Simulation summary

C<sub>2</sub>H<sub>4</sub>N<sub>6</sub>O (Pnn2, #34) was studied in r²SCAN+rVV10, where its electron density of states mass equals 9.6 m_e, its effective density of conduction states at 300 K equals 7.4e+20 per cm³, its distance to the next conduction band equals 0.00 eV, its hole mass equals 3.0 m_e, its hole density of states mass equals 2.9 m_e and its effective density of valence states at 300 K equals 1.3e+20 per cm³.

Within HSE06 + SOC, Ba<sub>2</sub>MgSbAs (Cmc2<sub>1</sub>, #36) is found to have a undoped conductivity over relaxation time (a, 600 K) of 3.6e-05 ×10¹⁸ per Ω m s, a undoped conductivity over relaxation time (a, 900 K) of 0.0039 ×10¹⁸ per Ω m s, a undoped conductivity over relaxation time (b, 600 K) of 1.3e-05 ×10¹⁸ per Ω m s, a undoped conductivity over relaxation time (b, 900 K) of 0.0013 ×10¹⁸ per Ω m s, a undoped conductivity over relaxation time (c, 600 K) of 1.3e-05 ×10¹⁸ per Ω m s and a undoped conductivity over relaxation time (c, 900 K) of 0.0015 ×10¹⁸ per Ω m s.

A (111)-oriented surface of DyTaN<sub>2</sub> (Pnma, #62) was studied in r²SCAN, where its work function equals 3.20 eV.

Within TM, MgCd<sub>6</sub>SeTe<sub>6</sub> (R3m, #160) (remark: doubtful: it includes the strain energy of another functional's geometry) is found to have a formation energy of -0.44 eV/atom.

Within r²SCAN+rVV10, C2/m HgCdO2(11-1) on P21/c SrNb2O6(011) is found to have a work of separation of 0.76 J/m², a shortest distance across of 2.12 Å and an interface dipole of 0.31 eV.

Within r²SCAN, a dilute Al impurity in SrRh<sub>2</sub>Ga<sub>2</sub> (Fddd, #70) (remark: it replaces Ga) is found to have a heat of solution at saturation of 0.47 eV and a change of volume of 0.1 Å³ per solute atom.

SrAgInF<sub>6</sub> (P4<sub>2</sub>nm, #102) was studied in r²SCAN, where its field gradient Vzz (In) equals 4.17 ×10²¹ V/m², its field gradient's asymmetry (In) equals 0.47, its quadrupole coupling size (In) equals 77.9 MHz and its highest NQR line (In) equals 12.7 MHz.

Sr<sub>2</sub>ZnAg<sub>4</sub>Ga<sub>3</sub> (P-4m2, #115) was studied in PET-OMAD-S (machine-learned potential), where its lowest optical phonon at the zone centre (negative if imaginary) equals 41.80 cm⁻¹.

Within r²SCAN, BaMg3(P2O7)2 (P21/c) is found to have an energy above hull of 0.0 meV/atom, a cohesive energy of 5.59 eV/atom and a density of 3.53 g/cm³.

Within optB88-vdW, AgLu<sub>2</sub>AsSe<sub>2</sub> (I-4m2, #119) is found to have an elastic constant C13 of 40.78 GPa, an elastic constant C33 of 33.07 GPa, an elastic constant C44 of 7.39 GPa, a Poisson's ratio (Hill average) of 0.441, a longitudinal speed of sound in a polycrystal of 2.418 km/s and a transverse speed of sound in a polycrystal of 0.787 km/s.

Within r²SCAN+rVV10, K2LiRhCl6 (P-3m1) is found to have a distance to the next valence band of 0.00 eV.

Ra<sub>2</sub>AmNbO<sub>6</sub> (Fm-3m, #225) was studied in r²SCAN, where its energy above hull equals 0.0 meV/atom, its cohesive energy equals 5.99 eV/atom, its density equals 9.03 g/cm³ and its formation energy with spin-orbit coupling equals -3.144 eV/atom.

SrMgZn (P4/nmm, #129) was studied in PBEsol, where its bulk modulus equals 31 GPa.

Within r²SCAN+U+rVV10, CoAl<sub>2</sub>Cl<sub>8</sub> (cobalt(II) tetrachloroaluminate) (C2/c, #15) is found to have a bulk over shear modulus of 1.71, a longitudinal sound speed of 3.08 km/s, a transverse sound speed of 1.76 km/s, a mean sound speed of 1.96 km/s, a Debye temperature of 200 K and a minimum lattice thermal conductivity of 0.43 W/(m K).

Within r²SCAN shifted to the HSE06 gap, Mg<sub>2</sub>GeS<sub>4</sub> (I-42m, #121) is found to have a refractive index at long wavelengths of 2.06, an electronic permittivity of 4.26, a refractive index at 589 nm of 2.13, a birefringence at long wavelengths of 0.043, a birefringence at 589 nm of 0.045 and a Abbe number of 22.

Electrons in Ca4Al6O12S (I-43m) was studied in HSE06 + SOC, where its Seebeck coefficient at 900 K (doping 1e+18 per cm³) equals -531 μV/K, its Seebeck coefficient at 900 K (doping 1e+19 per cm³) equals -335 μV/K and its Seebeck coefficient at 900 K (doping 1e+20 per cm³) equals -153 μV/K.

SrHg<sub>3</sub>Ti<sub>4</sub>O<sub>12</sub> (Im-3, #204) was studied in HSEsol, where its formation energy equals -2.39 eV/atom.

Within LDA, Cr at the Mo position (site 4 of 5) in W<sub>3</sub>Mo<sub>5</sub> (Pmm2, #25) (20% Cr-doped) is found to have a density of states within about 0.4 eV of the Fermi level of 0.646 states/eV per atom.

A chemically disordered alloy of Ta<sub>0.476</sub>Nb<sub>0.524</sub>Te<sub>2</sub> (C2/m, #12) was studied in r²SCAN+rVV10, where its mixing energy equals -1.4 meV/atom, its interaction parameter equals -0.016 eV per shared site, its density equals 8.09 g/cm³ and its volume above Vegard's law equals 0.1 %.

Within r²SCAN, NaBa<sub>3</sub>SbO<sub>6</sub> (R-3c, #167) is found to have a nearest neighbours (Sb–O) of 2.02 Å, a nearest neighbours (Na–O) of 2.44 Å and a nearest neighbours (Ba–O) of 2.68 Å.

Within HSE06, SrPt<sub>3</sub>Ga<sub>4</sub> (P4/mmm, #123) is found to have a density of states within about 0.2 eV of the Fermi level of 0.362 states/eV per atom, a shear modulus (Hill average) of 17.64 GPa, a Young's modulus (Hill average) of 49.94 GPa, an elastic constant C11 of 127.6 GPa, an elastic constant C12 of 64.00 GPa and an elastic constant C13 of 101.1 GPa.

Within GFN1-xTB (tight binding), Be4Se3O (P-43m) is found to have a volume of 14.8 Å³/atom.

Within r²SCAN, Pb<sub>2</sub>CdS<sub>3</sub> (Immm, #71) is found to have a volume of 24.5 Å³/atom.

Within PBEsol, with HSE06's band energies, GaS (gallium(II) sulfide) (R3m, #160) (carriers: electrons) is found to have an electron mobility from full matrix elements, along the best axis of 140 cm²/(V s), an electron mobility in the basal plane of 140 cm²/(V s), an electron mobility along c, where the crystal is tetragonal, trigonal or hexagonal of 130 cm²/(V s), a weighted electron mobility, the mobility times the density-of-states mass to the power 3/2 of 180 cm²/(V s), a momentum relaxation time of electrons of 34 fs and a size of the Seebeck coefficient with 10¹⁸ electrons per cm³, by that model of 470 μV/K.